Within r2SCAN meta-GGA, Zn2InCr3S8 in R-3m (remark: without LO-TO splitting) is found to have a highest Γ-point phonon frequency of 380 cm^-1. C2H6BaN4O5 in #14 was studied in r2SCAN+rVV10, where its energy above hull (E_hull) equals 157 meV/atom, its E_coh equals 4.60 eV per atom and its calculated density equals 2.71 g/cc. OSc3Zr in #8 was studied in r2SCAN meta-GGA, where its highest magnetic moment on any atom equals 0.52 μ_B, its saturation magnetic polarisation J_s equals 0.00 T, its absolute spin polarisation at the Fermi level equals 0.00 % and its energetic preference for ferromagnetism over the lowest-lying alternative ordering equals -21 meV per magnetic atom. AgCuIn2S4 in I-4 was studied in r2SCAN meta-GGA, where its V_zz(Ag) equals -0.33 ×10²¹ V/m², its η_Q(Ag) equals 0.00, its V_zz(Cu) equals 1.11 ×10²¹ V/m², its η_Q(Cu) equals 0.00, its Cu quadrupolar coupling constant C_Q (absolute value) equals 5.91 MHz and its highest ν_NQR(Cu) equals 2.95 MHz. Within r2SCAN meta-GGA, Ca2Ga6Sr in #191 is found to have a volume-specific absorption cross-section σ_abs/V of a small sphere in H₂O (400–700 nm) of 15 μm²/μm³ and a volume-specific absorption cross-section σ_abs/V of a small sphere in H₂O (700–1350 nm) of 6.7 μm²/μm³. Mn3FeBi4 in P-3m1 was studied in r2SCAN meta-GGA, where its cell volume per atom equals 23.7 Å³/atom. Ni2SbTe2 in #194 was studied in PBEsol + SOC, where its transition temperature T_c calculated with μ* set to 0.10 equals 0.00 K and its transition temperature T_c calculated with μ* set to 0.16 equals 0.00 K. Within r2SCAN+U, Cu2NiO4 in C2/m is found to have an energy above hull (E_hull) of 98 meV/atom and a calculated density of 5.46 g/cc. A neutral Sc self-interstitial (Sc_i) in IrO7Sc3 in #20 (44-atom host supercell) was studied in r2SCAN meta-GGA (remark: not the ground state), where its maximum host-atom displacement Δr_max equals 0.733 angstrom. Within HSE06 hybrid DFT, Ge on the As site (GeAs) in As2Zn in #14 (atomic position 4e: 0.39, 0.58, 0.72) is found to have a (0/-) charge transition level above the VBM of 0.03 eV and a (0/-) charge transition level below the CBM of 0.88 eV. AuCa2In in #123 was studied in r2SCAN meta-GGA, where its Au 5d PDOS per atom integrated over occupied states equals 9.8, its band center ε_5d − E_F of occupied Au states equals -4.62 eV, its In 5s PDOS per atom integrated over occupied states equals 1.5, its band center ε_5s − E_F of occupied In states equals -5.12 eV, its In 5p PDOS per atom integrated over occupied states equals 2.8 and its band center ε_5p − E_F of occupied In states equals -1.46 eV. The (101) surface of Ag2InGaSe4 in I-4 (ending in Se over Ga, Se and In, from the bulk band edges) was studied in HSE06 hybrid DFT, where its surface electron affinity equals 4.89 eV. Within r2SCAN+D3(BJ)-ATM, CuHfPd in #107 ((110) plane strained biaxially by -1%) is found to have a calculated E_g of 0.00 eV. Within PET-MAD-S 1.6 (machine-learned potential), BaGaSn2Zn in #119 is found to have an incompressibility of 42 GPa. Pd on the Ru site (PdRu) (site 1 of 2) in Al6CoRh2Ru3 in #12 (on 1 of 6 sublattice sites) was studied in DFT (PBEsol), where its substitution energy E_sub equals -0.79 eV. Ag2Ca3Ge in #164 was studied in r2SCAN meta-GGA, where its mean Bader effective charge Q_B of Ca equals 1.35 e, its mean Bader effective charge Q_B of Ag equals -1.12 e and its mean Bader effective charge Q_B of Ge equals -1.79 e. Mg2OsH6 in Fm-3m was studied in r2SCAN meta-GGA, where its ⟨V_Bader⟩(Mg) equals 5.6 Å³, its ⟨V_Bader⟩(Os) equals 20.3 Å³ and its ⟨V_Bader⟩(H) equals 7.0 Å³. BaCu4La in #191 (with the lattice vectors of BaLaZn4) was studied in r2SCAN meta-GGA, where its average DOS within approximately ±0.2 eV of the Fermi level equals 0.547 states/eV per atom, its direction-averaged Drude plasma frequency equals 3.737 eV, its unscreened plasma energy in the basal plane equals 4.401 eV, its Drude plasma energy ħω_p along the c axis equals 1.780 eV, its product of resistivity and electron mean free path, averaged over directions equals 18.61 10⁻¹⁶ Ω m² and its product of resistivity and electron mean free path in the ab plane equals 13.96 10⁻¹⁶ Ω m². Br2CeCl4Tl2 in #12 was studied in r2SCAN+rVV10 shifted to the HSE06 gap, where its refractive index extrapolated to infinite wavelength equals 2.03, its electronic contribution to the dielectric constant equals 4.11, its refractive index at 589 nm equals 2.14, its Δn (long-wavelength limit) equals 0.047, its birefringence value (Δn) at λ = 589 nm equals 0.080 and its photon energy at which the direct absorption coefficient reaches 1 μm⁻¹ equals 2.80 eV. AuBiO3 in #62 (at T = 300 K) was studied in r2SCAN+rVV10, where its cubic anharmonic force as a percentage of the harmonic force at classical thermal displacements equals 15, its four-phonon scattering as a percentage of all scattering of heat-carrying phonons equals 5 and its coherences' conductivity κ_C as a percentage of total lattice thermal conductivity equals 5. Within r2SCAN meta-GGA, In2PtY6 in #189 is found to have a resistivity–mean free path product along the worst axis of 69.4 ×10⁻¹⁶ Ω m² and a current spin polarisation P of 10 %. Within r2SCAN with HSE06 band edges, Ta on W's site in WO3 in Pbcn is found to have a no. of unpaired e⁻ (charge +2) of 1, a no. of unpaired e⁻ (charge +1) of 0.00 and a no. of unpaired e⁻ (charge -1) of 0.00. Within HSE06 hybrid DFT, C18H17ClN2O2 in #2 is found to have a calculated E_g of 2.57 eV. Antisite Te on the Ga sublattice (TeGa) in AlGaTe3 in #9 was studied in DD-RSH-CAM (remark: further charges may be stable), where its (3+/+) charge transition level above the VBM equals 0.18 eV, its (3+/+) charge transition level below the CBM equals 1.43 eV, its (+/0) charge transition level above the VBM equals 0.49 eV, its (+/0) charge transition level below the CBM equals 1.12 eV, its (0/-) charge transition level above the VBM equals 0.62 eV and its (0/-) charge transition level below the CBM equals 0.99 eV. Bi2Sr2Te5 in #164 was studied in r2SCAN+rVV10, where its distance between the nearest bismuth and tellurium atoms equals 3.08 angstrom and its distance between the nearest strontium and tellurium atoms equals 3.29 angstrom. Within HSE06 + SOC, In0.3125Ga0.6875Sb/In0.5Al0.5As0.875Sb0.125 on GaSb(110) is found to have a CBO (In0.5Al0.5As0.875Sb0.125 − In0.3125Ga0.6875Sb) of -0.440 eV, a VBO (In0.3125Ga0.6875Sb − In0.5Al0.5As0.875Sb0.125) of 0.725 eV, a calculated E_g(In0.3125Ga0.6875Sb) of 0.406 eV and a calculated E_g(In0.5Al0.5As0.875Sb0.125) of 0.691 eV. Within r2SCAN+rVV10, F7KO4Re2 in #13 is found to have an elastic constant C46 of -0.2 GPa. Within r2SCAN+U+rVV10, CdCl6CrK2 in #14 is found to have a V_zz(K) of 0.50 ×10²¹ V/m², a η_Q(K) of 0.75, a K quadrupolar coupling constant C_Q (absolute value) of 0.733 MHz, a highest ν_NQR(K) of 0.399 MHz, a V_zz(Cd) of -11.3 ×10²¹ V/m² and a η_Q(Cd) of 0.36. Within r2SCAN meta-GGA, CoGe2Y in #63 is found to have a formation energy from the elements of -0.63 eV per atom. A (100) slab of Cd5S4Te in #119 was studied in DD-RSH-CAM, as a correction to r2SCAN, where its surface DD-RSH-CAM electron affinity equals 4.41 eV and its DD-RSH-CAM ionization potential of the most stable surface equals 6.10 eV. MgRhY2 in #123 was studied in r2SCAN meta-GGA, where its calculated E_g equals 0.00 eV. AuO in #15 was studied in r2SCAN meta-GGA, where its gold phonon band centre equals 130 cm^-1 and its oxygen phonon band centre equals 481 cm^-1.